DFT results

## FeV$_2$O$_6$ (space group #14)
r2SCAN+U results
net magnetization: 0.00 μB/atom